Computed values

At the DFT-PBEsol level, FeCoPt6Ni4 (I4/mmm) shows a volume of the conventional unit cell (Z = 2) of 310.6 Å³.
At the rVV10 level, nickelous chloride (C2/m) (remark: not the ground state) shows a volume of the conventional unit cell of 120.5 Å³ and a number of formula units Z of 2.
At the optB86b-vdW level, HfV2H4 (I41/a) shows a volume of the conventional unit cell of 226.0 Å³ and a number of atoms in the cell of 28.
At the DFT-r2SCAN level, Sr2Mo2NO5 (P4/mmm) shows a volume of the conventional unit cell of 124.8 Å³ and a number of atoms in the cell of 10.
According to DFT-r2SCAN, Ta3SiTe6 (Pnma) has a volume of the conventional unit cell of 1090 Å³ and a number of atoms in the cell of 40.
At the DFT-PBE level, Sr3SeCl4 (P21/m) shows a volume of the conventional unit cell of 489.6 Å³ and a number of atoms in the cell of 16.
At the r²SCAN+rVV10 level, PdB2S4 (P42/mnm) shows a volume of the conventional unit cell of 219.9 Å³ and a number of formula units Z of 2.
According to r²SCAN+rVV10, Mn2IBr2F (Cm) has a volume of the conventional unit cell (Z = 2) of 288.2 Å³.
At the DFT-PBE level, K2CaBeF6 (Fm-3m) shows a volume of the conventional unit cell (40 atoms) of 537.6 Å³.
At the DFT-r2SCAN level, HfNH (F-43m) shows a volume of the conventional unit cell (Z = 4) of 120.5 Å³.
According to DFT-PBEsol, LiRh2Si (Fm-3m) has a volume of the conventional unit cell (Z = 4) of 187.6 Å³ and a volume per atom of 11.72 Å³.
According to HSEsol, La4FeSb2Se10 (Pbcm) has a volume of the conventional unit cell of 1674 Å³, a number of atoms in the cell of 68 and a volume per atom of 24.62 Å³.